Computed values

DFT-PBEsol gives rutile MnF<sub>2</sub> (P4<sub>2</sub>/mnm) a cell volume (6 atoms) of 77.28 Å³.

r²SCAN+U predicts that CsCrCl<sub>3</sub> (I4/mcm) has a cell volume of 536.6 Å³ and a number of formula units Z of 4.